Lu2PdO4 in P21/c by G0W0 with spin-orbit coupling => theoretical VBM–CBM gap 3.42 eV
InGa5Sb5As in P3m1 by optB86b-vdW => theoretical VBM–CBM gap 0.00 eV
RbPO3 in P21/c by HSE => theoretical VBM–CBM gap 6.80 eV
SrCaCuS3 in Cmcm by HSE => theoretical VBM–CBM gap 0.36 eV
MnRh2O6 in P42/mnm by r2SCAN+U => theoretical VBM–CBM gap 0.00 eV
LiCuRhF6 in C2/c by HSE => theoretical VBM–CBM gap 3.44 eV
Lu3ScO6 in R-3 by r²SCAN => theoretical VBM–CBM gap 4.77 eV
Sr3Ti2SnO9 in P-3m1, -2.4% uniaxial strain along [11-20] by GW (G0W0@r2SCAN) => theoretical VBM–CBM gap 4.38 eV
Li2Mg2Rh2InGa in P-4m2 by r²SCAN => theoretical VBM–CBM gap 0.00 eV
LaScHfO5 in C2/m by r²SCAN => theoretical VBM–CBM gap 4.38 eV
IrAuS4 in P2/m, +2.25% biaxial strain in the (001) plane by r²SCAN => theoretical VBM–CBM gap 0.71 eV
La4Tl2O in I4/mmm by r²SCAN => theoretical VBM–CBM gap 0.00 eV
cubic HfO2 by G0W0 with spin-orbit coupling => theoretical VBM–CBM gap 5.84 eV [lab value: HfO2 (amorphous): band gap 5.7 eV (electron energy loss spectroscopy)]
PtSc6I10 in P-1 by r2SCAN+rVV10 => theoretical VBM–CBM gap 0.85 eV
Ga4GeSb2Te in I-42m by HSE => theoretical VBM–CBM gap 0.83 eV
Ca2NiGa in R3m by r2SCAN+rVV10 => theoretical VBM–CBM gap 0.00 eV